* Fd-3m TiW(110) [bcc (110)] on Im-3m Ra(110): r²SCAN+rVV10 work of separation 1.60 J/m², shortest distance across 3.21 Å, contact potential 2.30 eV